crystal & space group & functional & result \\
\hline
CrO$_6$Sn$_2$Ta & R3, #146 & r2SCAN+rVV10 & unit cell volume (hexagonal axes) 465.0 Å³; number of formula units Z 3 \\
Al$_3$As$_2$Ge$_5$Si$_2$ & P3m1, #156 & DFT (r2SCAN) & unit cell volume (Z = 1) 269.8 Å³ \\
Br$_{11}$Hg$_5$Rb & C2/m, #12 & r2SCAN+rVV10 & unit cell volume 1073 Å³; number of atoms in the cell 34; volume per atom 31.56 Å³ \\
NaAlGe & P4/nmm & revPBE+D3 & unit cell volume 121.1 Å³; number of atoms in the cell 6; volume per atom 20.18 Å³ \\
La2FeGe3 & Fmmm & DFT (r2SCAN) & unit cell volume 1102 Å³; number of atoms in the cell 48 \\
As$_2$BaIr & R$\bar{3}$m, #166 & r2SCAN+SOC & unit cell volume (hexagonal axes) 272.9 Å³; number of atoms in the cell 12 \\
SnGeHfO6 & P312 & DFT-PBEsol & unit cell volume (Z = 1) 100.8 Å³ \\
TiSeCl & Pnma & r2SCAN+D4 & unit cell volume 266.5 Å³; number of formula units Z 4 \\
EuNiSi2 & Cmcm & DFT (r2SCAN) & unit cell volume 274.1 Å³; number of atoms in the cell 16 \\
Ga$_6$Mn$_2$P & R$\bar{3}$m, #166 & DFT (r2SCAN) & unit cell volume (hexagonal axes) 504.6 Å³; number of atoms in the cell 27 \\
Br$_6$CsMnSc & P312, #149 & DFT-PBEsol & unit cell volume (9 atoms) 327.4 Å³ \\
SSe$_4$Sn$_5$ & R3m, #160 & r2SCAN+rVV10 & unit cell volume (hexagonal axes, 30 atoms) 802.2 Å³ \\
Na2MnN2 & P-3m1 & DFT (r2SCAN) & unit cell volume (5 atoms) 69.69 Å³ \\
Ti4Rh4AsP3 & P-43m & DFT (LDA) & unit cell volume 184.5 Å³; number of atoms in the cell 12 \\
Ga$_2$HfSi$_4$Ti$_3$ & Cm, #8 & BEEF-vdW & unit cell volume 313.4 Å³; number of formula units Z 2 \\
K2Sn3S6 & C2/m & r2SCAN+rVV10 & unit cell volume (Z = 2) 579.3 Å³; volume per atom 26.33 Å³ \\
PbTi$_3$ & P6$_3$/mmc, #194 & SevenNet-0 (machine-learned potential) & unit cell volume (Z = 2) 150.1 Å³ \\
B$_2$CdH$_8$ & P4$_2$nm, #102 & DFT (r2SCAN) & unit cell volume (22 atoms) 208.3 Å³ \\
tetragonal calcium titanium trioxide & I4/mcm, #140 & PET-OMAD-S (machine-learned potential) & unit cell volume 220.8 Å³; number of atoms in the cell 20 \\
TiS & P63/mmc & DFT (r2SCAN) & unit cell volume 59.41 Å³; number of atoms in the cell 4; volume per atom 14.85 Å³ \\
AlGaInN$_5$Sc$_2$ & Cm, #8 & PET-MAD-S 1.6 (machine-learned potential) & unit cell volume (20 atoms) 211.8 Å³; volume per atom 10.59 Å³ \\
IrPtCuAl3 & Cmmm & PET-OMat-S (machine-learned potential) & unit cell volume 671.5 Å³; number of atoms in the cell 48 \\
Au$_3$C$_6$LiNa$_2$ & R32, #155 & DFT (LDA) & unit cell volume (hexagonal axes, 36 atoms) 639.7 Å³; volume per atom 17.77 Å³ \\
LaRh3Si2 & P6/mmm & DFT-PBEsol & unit cell volume 97.74 Å³; number of formula units Z 1 \\
B$_2$MgO$_6$Sr$_2$ & C2/m, #12 & DFT-PBE & unit cell volume (Z = 2) 257.2 Å³; volume per atom 11.69 Å³ \\
CdInSbTe & R3m, #160 & DFT-PBEsol & unit cell volume (hexagonal axes, Z = 3) 413.5 Å³ \\
YbAl2C2 & P-3m1 & DFT (r2SCAN) & unit cell volume 62.80 Å³; number of formula units Z 1 \\
Al$_2$O$_6$SnSr & P4/mmm, #123 & rSCAN & unit cell volume (Z = 1) 101.3 Å³ \\
D03 Ta$_3$W & - & EAM (force field) & unit cell volume (16 atoms) 277.4 Å³ \\
ClCsFRb & P4/mmm, #123 & PET-MAD-S 1.6 (machine-learned potential) & unit cell volume (4 atoms) 137.1 Å³ \\
intermetallic CeCo2Al3 & No. 191 & DFT (LDA) & unit cell volume (6 atoms) 90.68 Å³; volume per atom 15.11 Å³ \\
As$_3$Ba$_3$Ga & Cmce, #64 & r2SCAN+rVV10 & unit cell volume 1814 Å³; number of atoms in the cell 56 \\